First-principles data

At the r²SCAN level, CaC4O4 (space group I4/mcm) shows a volume of the unit cell (Z = 4) of 403.6 Å³.

At the rev-vdW-DF2 level, Nb (space group Im-3m) shows a volume of the unit cell (2 atoms) of 36.09 Å³ and a volume per atom of 18.05 Å³.

According to PET-OMat-S+D3(BJ) (machine-learned potential), AlGa6As6Sb (space group R3m) has a volume of the unit cell (hexagonal axes, Z = 3) of 996.7 Å³.

According to r²SCAN, LaAl2B3O9 (space group P321) has a volume of the unit cell of 144.9 Å³ and a number of atoms in the cell of 15.

At the GGA-PBEsol level, CuIrS2 (space group P2/m) shows a volume of the unit cell of 132.1 Å³ and a number of atoms in the cell of 8.

At the GGA-PBEsol level, MnFe11Ir4 (space group Pm-3m) shows a volume of the unit cell of 195.0 Å³ and a number of atoms in the cell of 16.

According to PET-OMat-S (machine-learned potential), Al3Zn2Ni5 (space group P4/mmm) has a volume of the unit cell (Z = 1) of 120.2 Å³ and a volume per atom of 12.02 Å³.

At the HSE12s level, Pt12Si3Ge (space group P-42m) shows a volume of the unit cell of 234.3 Å³ and a number of formula units Z of 1.

At the DFT-LDA level, ordered In0.5Ga1.5Se2Te (space group Cm) shows a volume of the unit cell (20 atoms) of 541.3 Å³ and a volume per atom of 27.06 Å³.

According to r²SCAN, ZnGa2GeN4 (space group P-42m) has a volume of the unit cell (8 atoms) of 90.56 Å³.

At the r²SCAN level, RuZr3B4 (space group Pmmm) shows a volume of the unit cell (Z = 1) of 96.88 Å³.

According to r²SCAN, Fe3MnN4 (space group Pc) has a volume of the unit cell (16 atoms) of 149.7 Å³.

At the r²SCAN+U level, TiZrO3 (space group Ibca) shows a volume of the unit cell of 999.2 Å³ and a number of atoms in the cell of 80.

According to DFT-LDA, Zn2TeS (space group Cm) has a volume of the unit cell (16 atoms) of 364.6 Å³ and a volume per atom of 22.79 Å³.

According to rev-vdW-DF2, SnPdS4 (space group P2/m) has a volume of the unit cell (6 atoms) of 121.0 Å³.

According to r²SCAN+rVV10, TlTeF5 (space group Pnma) has a volume of the unit cell (28 atoms) of 466.5 Å³ and a volume per atom of 16.66 Å³.

According to GGA-PBEsol, NiCuPt3Fe4 (space group Cm) has a volume of the unit cell of 227.7 Å³, a number of atoms in the cell of 18 and a volume per atom of 12.65 Å³.

At the r²SCAN+U level, Fe5O(PO4)3 (space group P21/m) shows a volume of the unit cell of 515.3 Å³ and a number of formula units Z of 2.

According to r²SCAN, AlGa3N2P2 (space group Pm) has a volume of the unit cell of 122.3 Å³ and a number of formula units Z of 1.

At the r²SCAN level, perovskite NiLaO3 (space group R-3c) (remark: doubtful) shows a volume of the unit cell (hexagonal axes, 30 atoms) of 337.9 Å³ and a volume per atom of 11.26 Å³.

At the GGA-PBE level, KBO2 (space group I-42d) shows a volume of the unit cell (16 atoms) of 164.5 Å³.

According to SevenNet-l3i5 (machine-learned potential), fluorite-type CoSi2 (space group Fm-3m) has a volume of the unit cell of 154.6 Å³ and a number of atoms in the cell of 12.

At the rMS-RPBEl level, Pb2Mg5SrO (space group Cm) shows a volume of the unit cell (Z = 2) of 417.0 Å³.

According to HSE, CrV2Ti (space group Immm) has a volume of the unit cell of 107.8 Å³ and a number of atoms in the cell of 8.